Simulation summary

Q: What does DFT-PBEsol give for Cs3RbAu2As2 (Pm) (on the lattice of Cs3RbAu2Sb2)?
A: The lowest optical phonon at the zone centre (negative if imaginary) is 20.62 cm⁻¹.

Task: estimate the r2SCAN+U result for the (001) face of K3FeO3 (C2/m, No. 12) (half a layer of K termination above K) (remark: The ionisation energy lies outside the usual range, so it may be wrong).
Answer: tensile surface stress averaged over directions 0.1 N/m

Q: What does DFT-r2SCAN give for ScMg2Zn (I4/mmm, No. 139)?
A: The density is 3.28 g/cm³, the energy above competing phases is 10 meV/atom, the cohesive energy is 2.42 eV/atom and the states at Fermi level is 0.40 per eV per atom.

Q: What does r2SCAN+rVV10 give for TaN (10-10) (P-6m2) on top of monoclinic Ga2O3 (100) (remark: this method failed a lab check: work of separation)?
A: The work of separation is 2.42 J/m².

Task: estimate the revPBE result for chalcopyrite ZnGeP2 (I-42d, No. 122).
Answer: elastic constant C33 114 GPa, elastic constant C44 60.9 GPa and elastic constant C66 59.6 GPa

Q: What does r2SCAN+rVV10 give for CsYSe4 (P4/nbm, No. 125) (at 300 K)?
A: The median speed (heat carriers along the best direction) is 1.6 km/s and the median lifetime (heat carriers along the best direction) is 8.6 ps.

Task: estimate the DFT-r2SCAN result for MgB2C2 (Cmce, No. 64).
Answer: mean Bader basin volume (Mg) 5.3 Å³, mean Bader basin volume (B) 3.5 Å³ and mean Bader basin volume (C) 17.7 Å³

Q: What does DFT-HSE06 give for Ga substituting for Se (4-fold site) in Bi2Se3O10 (C2/c) (1 in 6)?
A: The calculated widest gap near the Fermi level is 3.561 eV and the calculated gap between filled and empty levels is 0.000 eV.

Task: estimate the DFT-r2SCAN result for antisite Si on the Hf sublattice next to Ti incorporated on the Hf sublattice in zircon-type HfSiO4 (remark: the host may rearrange around Si_Hf–Ti_Hf(+2); the host may rearrange around Si_Hf(+2)).
Answer: binding energy (positive if they attract) (Si_Hf(+2) + Ti_Hf(0) → Si_Hf–Ti_Hf(+2)) 0.36 eV

Task: estimate the r2SCAN + spin-orbit coupling result for In2AsP (I-42d, No. 122) (remark: The undoped crystal's own electrons and holes change the coefficient by 10 μV/K or more up to 10¹⁸ per cm³ at 600 K and up to 10¹⁹ at 900 K, and the second set's often at heavier doping and lower temperature too. Those values hang on the gap, and on giving electrons and holes the same relaxation time. r2SCAN usually makes a gap too narrow. HSE06 gives these bands a gap of 0.88 eV).
Answer: undoped conductivity over relaxation time (a, 300 K) 2.7e-05 ×10¹⁸ per Ω m s, undoped conductivity over relaxation time (a, 600 K) 0.016 ×10¹⁸ per Ω m s, undoped conductivity over relaxation time (a, 900 K) 0.17 ×10¹⁸ per Ω m s, undoped conductivity over relaxation time (c, 300 K) 2.7e-05 ×10¹⁸ per Ω m s, undoped conductivity over relaxation time (c, 600 K) 0.017 ×10¹⁸ per Ω m s and undoped conductivity over relaxation time (c, 900 K) 0.18 ×10¹⁸ per Ω m s

Q: What does r2SCAN + spin-orbit coupling give for hole carriers in YCuOS (P4/nmm, No. 129)?
A: The Seebeck coefficient at 900 K (doping 1e+18 per cm³) is 770 μV/K, the Seebeck coefficient at 900 K (doping 1e+19 per cm³) is 572 μV/K, the Seebeck coefficient at 900 K (doping 1e+20 per cm³) is 375 μV/K and the Seebeck coefficient at 900 K (doping 1e+21 per cm³) is 185 μV/K.

Q: What does DFT-r2SCAN give for Sc2Fe3Pt (P63/mmc, No. 194)?
A: The mean interband ε2 from 800 to 2500 nm is 48.